Calculated properties

| formula | space group | method | ρ(300 K) for 8 nm × 8 nm wire from r2SCAN [μΩ cm] |
|---|---|---|---|
| CsCl-type ScRh | - | r2SCAN | 22.6 |
| Ni2CuBe2Si | #164 | r2SCAN | 15.5 |
| LiPd2Ag2 | #166 | r2SCAN | 7.9 |
| ZrNiSi3 | #65 | r2SCAN | 54.1 |
| Os2AgAu2Al3 | P4mm | r2SCAN | 17.6 |